Calculated properties

- K2SrSe2O8 (#166): r²SCAN unit cell volume (hexagonal axes, Z = 3) 589.3 Å³
- wurtzite AlN: SevenNet-0+D3(BJ) (machine-learned potential) conventional cell volume (Z = 2) 41.58 Å³, volume per atom 10.40 Å³
- PdPbCl6 (#166): r²SCAN+rVV10 cell volume (hexagonal axes, Z = 3) 618.5 Å³
- VTaB4 (#71): GGA-PBE cell volume V (Z = 2) 103.5 Å³
- ordered Sc0.5In0.5N (#166): LDA volume of the conventional unit cell (hexagonal axes) 138.2 Å³, number of atoms in the cell 12
- CSi3 (#115): GFN1-xTB (tight binding) cell volume (Z = 1) 64.14 Å³, volume per atom 16.03 Å³
- tetragonal YSi2: PET-OMat-S (machine-learned potential) unit cell volume (12 atoms) 231.4 Å³
- In6PAs5 (#146): HSE unit cell volume (hexagonal axes) 1005 Å³, number of formula units Z 3
- Hg3Mg8SrS12 (#1): r²SCANh conventional cell volume 581.3 Å³, number of formula units Z 1
- Cu3Pt2Ni3 (#166): r²SCAN cell volume V (hexagonal axes) 292.3 Å³, number of atoms in the cell 24
- Sr3BiBr3 (Pm-3m): r²SCAN+rVV10 unit-cell volume 266.1 Å³, number of atoms in the cell 7, volume per atom 38.02 Å³
- Ca2MgCd3Sb4 (Cm): GGA-PBEsol volume of the unit cell 557.2 Å³, number of formula units Z 2
- TaVWSi6 (I4mm): MACE-MPA-0 (machine-learned potential) cell volume 244.6 Å³, number of formula units Z 2
- RuPdGe2 (Pmn21): RPBE cell volume 127.5 Å³, number of atoms in the cell 8, volume per atom 15.94 Å³
- alpha-quartz SiO2 (#152): GGA-PBE unit cell volume (Z = 3) 120.8 Å³
- NbTa2AsO10 (#6): GGA-PBE cell volume 191.0 Å³, number of formula units Z 1
- Zr3ScAg4 (I4mm): HSE12 unit cell volume 322.0 Å³, number of formula units Z 2, volume per atom 20.13 Å³
- AgNiBa6 (#163): GGA-PBEsol unit cell volume (16 atoms) 762.4 Å³, volume per atom 47.65 Å³
- Y4SeS5 (#71): r²SCAN+rVV10 conventional cell volume 490.6 Å³, number of formula units Z 2
- ZrBi2SrO6 (#146): GGA-PBEsol cell volume (hexagonal axes, 30 atoms) 465.5 Å³
- RhBiSe (P213): PET-MAD-S 1.6 (machine-learned potential) cell volume V 254.5 Å³, number of atoms in the cell 12
- MgBeC4 (Cmmm): rVV10 cell volume (12 atoms) 138.6 Å³
- RhNiFe7 (#146): r²SCAN unit cell volume (hexagonal axes, 27 atoms) 325.1 Å³
- TiRhCu4 (F-43m): SCAN conventional cell volume (Z = 4) 298.1 Å³, volume per atom 12.42 Å³
- CuNiTiSi2 (#119): HSE cell volume V 130.0 Å³, number of formula units Z 2
- Sn2Sb2Te5 (Cm): PET-MAD-S 1.6 (machine-learned potential) cell volume 611.2 Å³, number of atoms in the cell 18, volume per atom 33.96 Å³
- TiAu4 (I4/m): EAM (force field) unit cell volume 174.2 Å³, number of atoms in the cell 10, volume per atom 17.42 Å³
- SrBaOI2 (#46): r²SCAN cell volume V 688.6 Å³, number of atoms in the cell 20
- ordered Zn0.5Cd0.5Ge0.5Si0.5As2 (#82): LDA conventional cell volume 361.9 Å³, number of atoms in the cell 16
- MoHfZnO6 (#2): r²SCAN cell volume V 412.9 Å³, number of atoms in the cell 36
- Pd2Pt2La4As3P (#44): MACE-MPA-0 (machine-learned potential) cell volume 540.9 Å³, number of formula units Z 2, volume per atom 22.54 Å³
- Ca4Te3S (#221): GGA-PBEsol conventional cell volume 233.1 Å³, number of formula units Z 1